Calculated properties

G0W0 from r²SCAN run on double perovskite Sr₂AlSbO₆ finished: offset of the lowest direct bandgap above the fundamental bandgap in one-shot GW before excitonic corrections = 0.00 eV
G0W0 from r²SCAN run on ZnP2O6 (space group P1) finished: offset of the lowest direct bandgap above the fundamental bandgap in one-shot GW before excitonic corrections = 0.00 eV
G0W0 from r²SCAN run on Rb₂SiS₃ (space group C2/m) finished: offset of the lowest direct bandgap above the fundamental bandgap in one-shot GW before excitonic corrections = 0.09 eV
G0W0 from r²SCAN run on Li₂B₅N₅(BH₄)₂ (space group P1) finished: offset of the lowest direct bandgap above the fundamental bandgap in one-shot GW before excitonic corrections = 0.00 eV
G0W0 from r²SCAN run on BaSi₆ON₈ (space group Imm2) finished: offset of the lowest direct bandgap above the fundamental bandgap in one-shot GW before excitonic corrections = 0.09 eV
G0W0 from r²SCAN run on LaOF (space group F4̄3m) finished: offset of the lowest direct bandgap above the fundamental bandgap in one-shot GW before excitonic corrections = 0.00 eV
G0W0 from r²SCAN run on Rb₂CaMgH₆ (space group Fm3̄m) finished: offset of the lowest direct bandgap above the fundamental bandgap in one-shot GW before excitonic corrections = 0.00 eV
G0W0 from r²SCAN run on (N₂S₃)(AsF₆)₂ (space group P1) finished: offset of the lowest direct bandgap above the fundamental bandgap in one-shot GW before excitonic corrections = 0.00 eV
G0W0 from r²SCAN run on Na₂ZrWN₄ (space group I4̄) finished: offset of the lowest direct bandgap above the fundamental bandgap in one-shot GW before excitonic corrections = 0.10 eV